Calculated properties

[r2SCAN meta-GGA] Ba1 Mo4 O16 P2 (No. 121), electron trapped by its own lattice distortion: E_trap = 0.57 eV, level position below the CBM = 1.39 eV, energy cost of the lattice distortion = 0.82 eV
[r²SCAN+rVV10] Fr1 Ni1 P1 S4 (No. 140): me* (∥ ab) = 1.4 m_0, electron mass parallel to the c-axis = 1.2 m_0
[r2SCAN meta-GGA] Rh2 Y2 Zr1 (No. 71) (remark: metallic, and in good metals electrons carry most of the heat): bulk modulus divided by modulus of rigidity = 4.72, longitudinal speed of sound = 4.27 km s⁻¹, transverse wave speed cT = 1.74 km s⁻¹, average sound speed v_avg = 1.97 km s⁻¹, Debye temperature (ΘD) = 208 K, minimum lattice thermal conductivity κ_min = 0.55 W/mK
[HSE06+D3] Ga8 S3 Se4 Te1 (No. 156), -2.4% biaxial strain in the (0001) plane: atomic volume = 23.7 Å3/atom
[r2SCAN meta-GGA] Mg5InGa2 (Imm2): Fermi-level density of states = 0.37 per eV per atom
[r2SCAN meta-GGA] ZrPtZn5 (P4/mmm): bulk modulus = 114 GPa
[DFT (PBEsol)] Cd1 Se3 Zn2 (No. 44), at 2 GPa (remark: doubtful): total (electronic + ionic) dielectric constant = 10.4
[r2SCAN meta-GGA] Au4 Ti1 (No. 62), +1.5% biaxial strain in the (001) plane, other dimensions held: mean nearest-neighbour distance = 2.789 angstrom, shortest Au–neighbor distance in the first coordination shell = 2.774 angstrom, largest Au–ligand distance in the first coordination shell = 3.031 angstrom
[r²SCAN with HSE06 band edges] S2 Sc2 Se1 (No. 71), S antisite on the Se site, in the growth that favours it most: defect formation enthalpy with the Fermi energy at midgap = 0.10 eV
[the study of doping limits (r²SCAN, against HSE06's band edges)] BaGeTeO6 (P-6c2): VBM-referenced Fermi energy at the hole-doping limit = 1.82 eV
[r2SCAN meta-GGA] 3C-SiC, Liᵢ migration, 1+ charge state (remark: this method missed its lab check): Em (3D) = 2.03 eV
[HSE06 hybrid DFT] Au1 Mg1 P1 (11-20) (No. 156), 10.3 Å film (remark: doubtful: this k-mesh is coarse for a metal): surface electron affinity (EA) = 4.57 eV
[HSE06 hybrid DFT] N4 Th3 (0001) (No. 166), terminated by N over Th, from the bulk band edges: surface ionization energy = 4.86 eV
[r2SCAN meta-GGA] Sc8O7N (Fm-3m): heat of formation = -3.04 eV per atom
[r²SCAN+rVV10] Fm-3m Cu(110) on Pnma SrTa2O6(001): d_min (film–substrate) = 1.94 angstrom, interfacial dipole shift = 1.10 eV
[r²SCAN+rVV10] C₈H₆Br₃NO (No. 29): N NQCC (absolute value) = 3.46 MHz, max. NQR freq. (N) = 2.94 MHz